At the rVV10 level, SnW3Se8 [P-3m1] shows a density of states within about 0.4 eV of the Fermi level of 0.633 states/eV per atom.
According to OFR2, Ti7Mo6 [R-3m] (+0.75% biaxial strain in the (0001) plane) has a density of states within about 0.4 eV of the Fermi level of 1.123 states/eV per atom.
According to optB88-vdW, HfZrN [P2/m] has a density of states within about 0.4 eV of the Fermi level of 0.716 states/eV per atom.
According to DFT (PBEsol), a neutral Zr interstitial in Zr3Ti4As4 [Immm] (33-atom cell) has a density of states within about 0.4 eV of the Fermi level of 0.608 states/eV per atom.
According to DFT (r2SCAN), Sc$_3$TiNi$_2$ [P4/mmm] has a density of states within about 0.4 eV of the Fermi level of 0.986 states/eV per atom.
At the DFT (r2SCAN) level, a Sn dopant on a Pt site in A15 V$_3$Pt [Pm$\bar{3}$n] (substituted fraction x = 1/8) shows a density of states within about 0.4 eV of the Fermi level of 1.067 states/eV per atom.
According to DFT (PBEsol), PtCo$_3$Al$_4$ [P4/mmm] has a density of states within about 0.4 eV of the Fermi level of 0.421 states/eV per atom.
According to hybrid DFT (HSE06), InAlGa₂P₂Bi₂ [Amm2] has a density of states within about 0.4 eV of the Fermi level of 0.042 states/eV per atom, a shear modulus (Hill average) of 32.07 GPa, a Young's modulus (Hill average) of 81.04 GPa, a highest zone-centre vibration of the computed cell of 353.3 cm⁻¹, an energy of mixing from InGa3P2Bi2 and InAl3P2Bi2 in the Amm2 structure of 2.176 meV/atom and a Poisson's ratio (Hill average) of 0.264.
At the hybrid DFT (HSE06) level, Cr substituting for Fe (site 1 of 3) in Fe6Pt3PdNi2 [P4/mmm] (16.7% Cr) shows a density of states within about 0.4 eV of the Fermi level of 0.462 states/eV per atom, a spin polarisation near the Fermi level of -39.16 %, a net spin moment of the cell of 21.57 μB and a largest spin moment on one atom of 3.415 μB.
According to rev-vdW-DF2, a P dopant on a C site (next to 3 Ta and 3 Ti) in TaTi$_2$C$_3$ [P$\bar{3}$m1] (substituted fraction x = 1/12) has a density of states within about 0.4 eV of the Fermi level of 0.269 states/eV per atom.
According to DFT (r2SCAN), WC-type NbN [P-6m2] has a density of states within about 0.4 eV of the Fermi level of 0.124 states/eV per atom.
At the AM05 level, AgCuZn$_2$ [Pmmn] shows a density of states within about 0.4 eV of the Fermi level of 0.272 states/eV per atom.